## CuAgSe (#129)
r2SCAN+rVV10 results
magnetic moment: 0.00 μB per atom

## CuPd11Ac4 (#139)
r2SCAN meta-GGA results
magnetic moment: 0.00 μB per atom

## CdS (P3m1)
HSE06+D3 results
magnetic moment: 0.00 μB per atom

## PbHgNa2 (#225)
r2SCAN+rVV10 results
magnetic moment: 0.00 μB per atom

## SnBa (#63)
r2SCAN meta-GGA results
magnetic moment: 0.00 μB per atom

## NiMnInAl (#99), periodic 1/1 multilayer
PBE+D2 results
magnetic moment: 0.68 μB per atom

## Eu2IBrF2 (#129)
r2SCAN+rVV10 results
remark: the magnetic order is undecided
magnetic moment: 0.00 μB per atom

## Ba2SeCl2 (#164)
DFT (PBE) results
magnetic moment: 0.00 μB per atom

## Sr2FeN2 (I4/mmm)
r2SCAN meta-GGA results
magnetic moment: 0.80 μB per atom

## PtNiF6 (#148)
DFT (PBE) results
magnetic moment: 0.25 μB per atom
lab value: saturation moment per atom = 0.136 μB (LiSbF6 type, 4.2 K, magnetization vs 1/H)

## In2Se5 (#87)
r2SCAN meta-GGA results
magnetic moment: 0.00 μB per atom

## Be2ThF8 (I-4m2)
r2SCAN meta-GGA results
magnetic moment: 0.00 μB per atom

## Pt3Ru (#221)
DFT (PBE) results
magnetic moment: 0.00 μB per atom

## Ge2H6ICl (#8)
rev-vdW-DF2 results
magnetic moment: 0.00 μB per atom

## Zn2Mg2KAs3 (#115)
r2SCAN meta-GGA results
magnetic moment: 0.00 μB per atom

## AlOs3Lu2 (#194)
r2SCAN meta-GGA results
magnetic moment: 0.19 μB per atom

## BeFeSi (#129)
r2SCAN meta-GGA results
magnetic moment: 0.00 μB per atom

## SrZnS4C4N4 (#5)
r2SCAN meta-GGA results
magnetic moment: 0.00 μB per atom

## Mg2SrN2 (#164)
DFT (PBE) results
magnetic moment: 0.00 μB per atom

## Al4FePr2Si2 (#139)
r2SCAN meta-GGA results
remark: 4f moments left out
magnetic moment: 0.00 μB per atom

## Y2NaPo3 (#164)
r2SCAN+rVV10 results
magnetic moment: 0.00 μB per atom

## Mo2Tm2C3 (#12)
r2SCAN meta-GGA results
remark: 4f moments left out
magnetic moment: 0.00 μB per atom

## In2RbCsI6 (#225)
r2SCAN+rVV10 results
magnetic moment: 0.00 μB per atom

## PtRb2C2 (#164)
DFT (PBE) results
magnetic moment: 0.00 μB per atom